Calculated properties

hexagonal MoMgN$_{2}$ (P6$_{3}$/mmc)
functional: DFT-PBEsol
entropy S at T = 298.15 K: 49.08 J/(mol K)

orthorhombic HgP$_{2}$ (Pna2$_{1}$)
functional: DFT-r2SCAN
C$_{v}$(50 K): 23.7 J/(mol K)
C$_{v}$(100 K): 38.7 J/(mol K)
C$_{v}$(200 K): 58.2 J/(mol K)
C$_{v}$(298 K): 66.0 J/(mol K)
C$_{v}$(600 K): 72.3 J/(mol K)
C$_{v}$(1000 K): 73.8 J/(mol K)

rhombohedral CrSb$_{3}$P$_{6}$O$_{24}$ (R3)
functional: r²SCAN+U
vibrational entropy S$_{vib}$ at T = 50 K: 31 J/(mol K)
vibrational entropy S$_{vib}$ at T = 100 K: 119 J/(mol K)
vibrational entropy S$_{vib}$ at T = 200 K: 326 J/(mol K)
vibrational entropy S$_{vib}$ at T = 298 K: 513 J/(mol K)
vibrational entropy S$_{vib}$ at T = 600 K: 959 J/(mol K)
vibrational entropy S$_{vib}$ at T = 1000 K: 1350 J/(mol K)

orthorhombic Ir$_{5}$NiHf$_{2}$ (Pbam)
functional: DFT-r2SCAN
E$_{hull}$: 6 meV per atom
E$_{coh}$ per atom: 7.41 eV per atom
DOS(E$_{F}$): 0.56 per eV per atom
γ$_{band}$: 10.56 mJ/(mol K²)
density ρ: 19.11 g/cm³
spin-orbit-corrected formation energy per atom: -0.783 eV per atom

orthorhombic AlCuTi (Imma)
functional: DFT-r2SCAN
E$_{hull}$: 10 meV per atom
E$_{coh}$ per atom: 4.45 eV per atom
DOS(E$_{F}$): 0.46 per eV per atom
γ$_{band}$: 3.27 mJ/(mol K²)
density ρ: 5.29 g/cm³

orthorhombic CoTi$_{2}$B$_{2}$ (Cmmm)
functional: DFT-r2SCAN
E$_{hull}$: 25 meV per atom
E$_{coh}$ per atom: 6.10 eV per atom
DOS(E$_{F}$): 0.42 per eV per atom
γ$_{band}$: 4.90 mJ/(mol K²)
density ρ: 5.59 g/cm³

amorphous Y$_{0.81}$Al$_{0.19}$O$_{1.5}$
functional: r²SCAN+rVV10
remark: a learned potential made the glass
vibrational entropy (300 K): 2.43 k_B per atom
energy of zero-point motion: 64.5 meV per atom

OsCl4 (Cmmm)
functional: r²SCAN+rVV10
vibrational entropy S$_{vib}$ at T = 50 K: 21.5 J/(mol K)
vibrational entropy S$_{vib}$ at T = 100 K: 55.5 J/(mol K)
vibrational entropy S$_{vib}$ at T = 200 K: 115.5 J/(mol K)
vibrational entropy S$_{vib}$ at T = 298 K: 159.0 J/(mol K)
vibrational entropy S$_{vib}$ at T = 600 K: 241.5 J/(mol K)
vibrational entropy S$_{vib}$ at T = 1000 K: 304.5 J/(mol K)